DFT results

tetragonal GeTiO₃ (space group P4mm, #99) / PET-OMAD-S (machine-learned potential) / atomic volume: 12.5 Å^3/atom
P41212 SiO2(101) on R-3 ZnPtF6(01-12) / r2SCAN+rVV10 / shortest film–substrate distance: 1.57 angstrom